Simulation summary

hexagonal Hf4Zr3 in P6_3/m by r²SCAN -> Hf 5d orbital occupancy per atom 3.0, occupied Hf 5d band centre relative to EF -1.72 eV, Zr 4d orbital occupancy per atom 3.1, occupied Zr 4d band centre relative to EF -1.63 eV
amorphous Sc2O3, interstitial C, mean over sites by r²SCAN (remark: the same calculation in HSE06 failed its lab check; a learned potential made the glass) -> E(+3/+4) - E_VBM 2.83 eV, E(+2/+3) - E_VBM 1.38 eV, E(+1/+2) - E_VBM 2.83 eV, E(0/+1) - E_VBM 2.61 eV, E(-1/0) - E_VBM 2.66 eV, E(-2/-1) - E_VBM 2.95 eV
CdI2-type titanium ditelluride, +1.5% uniaxial strain along [1-100], other dimensions held by DFT-LDA -> lowest zone-center optical phonon frequency (negative if imaginary) 102.4 1/cm
SrNb4O11 in P6322 by r²SCAN -> frequency of the most intense Raman mode 144 1/cm, area % of the strongest Raman peak 31, scattering efficiency of the most intense Raman band 490 ×10⁻⁹ per cm per sr, Raman scattering efficiency integrated over the whole spectrum 1600 ×10⁻⁹ per cm per sr, average high-frequency dielectric constant ε∞ 5.55